Calculated properties

## KBC₉N₃F₅ (P2₁/c, #14)
DFT-r2SCAN results
elastic constant C46: -0.3 GPa

## Sr₂Rh₃Zn (R-3m, #166)
DFT-r2SCAN results
elastic constant C11: 158 GPa
elastic constant C12: 82.5 GPa
elastic constant C13: 61.9 GPa
elastic constant C33: 169 GPa
elastic constant C44: 29.7 GPa
elastic constant C14: 3.3 GPa

## sodium hexachloroniobate (NaNbCl₆) (P2₁/c, #14)
r2SCAN+rVV10 results
elastic constant C46: 0.3 GPa

## C₃H₅KO₄ (P2₁/c, #14)
r2SCAN+rVV10 results
elastic constant C44: 11.7 GPa
elastic constant C55: 10.3 GPa
elastic constant C66: 12.0 GPa
elastic constant C15: -8.4 GPa
elastic constant C25: -3.3 GPa
elastic constant C35: -5.2 GPa